DFT-r2SCAN predicts that TaMo3O8 (space group R-3, No. 148) has a heat of formation of -2.16 eV per atom.
DFT-r2SCAN predicts that PbSnZnSe3 (space group P21/m, No. 11) has a mean atomic volume of 29.1 Å³/atom.
r2SCAN+U gives Ti3NbO8 (space group C2/m, No. 12) a hull distance of 6 meV per atom and a density ρ of 4.63 g cm⁻³.
DFT-r2SCAN gives Hf2ZrTi3Al6 (space group C2/m, No. 12) a mean Hf–neighbor distance (12 nearest neighbors) of 2.909 Å and a mean Zr–neighbor distance (12 nearest neighbors) of 2.919 Å.
DFT-r2SCAN predicts that Ir2FeAl (space group P4/mmm, No. 123) has a reflectance dip wavelength of 470 nm and a reflectance at the dip minimum of 52 %.
DFT-r2SCAN gives Y2Pt3Cu(11-20) surface (space group R-3m, No. 166) an electron work function of 3.79 eV.
DFT-r2SCAN gives LaRuIrP2 (space group P4/nmm, No. 129) an electric field gradient Vzz at La of -1.46 ×10²¹ V/m², an asymmetry parameter of the electric field gradient at La of 0.00, a magnitude of the La quadrupole coupling constant of 7.30 MHz, a position of the highest-frequency peak in the lanthanum NQR spectrum of 1.56 MHz and an asymmetry parameter of the electric field gradient at Ru of 0.00.
DFT-r2SCAN predicts that Yb at the Al position (Yb_Al) in Al40O60 glass (Δμ_Yb = Δμ_Al = 0 (each vs its fcc crystal), EF − E_VBM = 0, site average) (remark: the same calculation in HSE06 failed its lab check; a learned potential made the glass) has a defect formation energy E_f in the 0 charge state of 0.57 eV and a defect formation energy E_f in the -1 charge state of 3.99 eV.
DFT-r2SCAN predicts that Ba2Ca2Au3 (space group C2/m, No. 12) has a mean atomic volume of 33.8 Å³/atom.
DFT-PBEsol gives ZrAgAl (space group Imma, No. 74) a N(E) within ~0.2 eV of EF of 1.186 states/eV per atom.
DFT-r2SCAN gives RuOF (space group P42/m, No. 84) a dE_g/dP of -8.2 meV/GPa, a calculated band gap volume deformation potential of 1.44 eV, a calculated aV (lowest direct gap) of 0.68 eV, a relative change in magnetic moment per unit volumetric strain, (dM/M)/(dV/V) of 1.07 and an incompressibility K of 175 GPa.
DFT-HSE06 gives Sr(N3)2 (space group Fddd, No. 70) a calculated band gap of 4.96 eV.
r2SCAN with the coupling to phonons gives Ti3MoC3 (space group Cmcm, No. 63) an electronic specific heat coefficient γ calculated with r2SCAN of 6.12 mJ/(mol K²).
r2SCAN with HSE06 band edges predicts that Fe on Zn's site in CdZnSi2P4 (space group I-4) has a 300 K emission peak width (FWHM) for capture of a VBM hole by the -1 charge state of 0.22 eV.
r2SCAN with HSE06 band edges predicts that a missing Cu atom (v_Cu) in Y3CuSiS7 (space group P63, No. 173) (in the growth regime where the defect forms most readily) (remark: further charges may be stable) has a formation energy (EF = Eg/2) of -0.12 eV.
DFT-r2SCAN predicts that BaTiO(BO3)F (space group P63) has a heat of formation of -3.26 eV per atom.
DFT-HSE06 predicts that ordered Mg0.5Zn0.5S(110) surface (space group Pna21, No. 33) (ZnS termination above ZnS, from the bulk band edges) has a conduction band minimum below the vacuum level of 3.21 eV.
DFT-r2SCAN gives Zr4N5(101) surface (space group C2/m, No. 12) (Zr termination above Zr and 5 N) an electron work function of 2.87 eV.
In experiments on Ta5Si (phase not stated), the formation enthalpy is -135 kJ/mol, or -0.234 eV/atom (298 K). RPA@PBEsol predicts that Ta5Si (space group R-3m, No. 166) (remark: doubtful: it includes the strain energy of another functional's geometry) has a heat of formation of -0.07 eV per atom.
DFT-r2SCAN predicts that WRh4Zn3 (space group P4/mmm, No. 123) has a Re(ε) at 633 nm of 16 and an imaginary permittivity ε″ at 633 nm of 27.
DFT-r2SCAN gives cubic ZrW2O8 (space group P213, No. 198) (remark: with most of the surface rearranged) a Wulff area ratio A_{hkl}/A_total for the dominant form of 39 %, a Wulff shape flatness of 1, an equilibrium crystal shape (ECS) elongation of 1, an equilibrium morphology sphericity of 0.95 and a 5 nm particle formation energy of -2.569 eV per atom.
r2SCAN+U predicts that FeGa2TeO8 (space group Cmmm) has a g(EF) of 0.19 per eV per atom.
DFT-r2SCAN gives CaGa2S4 (space group Cccm, No. 66) (T = 600 K) a phonon frequency at 50% of cumulative κ_lat (grain size 100 nm) of 68 cm-1 and a phonon frequency at 90% of cumulative κ_lat (grain size 100 nm) of 178 cm-1.
r2SCAN with HSE06's shift predicts that Sb24As18Se58 glass (remark: a learned potential made the glass; this method failed a lab check: Tauc gap, between like materials) has a calculated optical band gap Eg from the Tauc plot of 1.382 eV.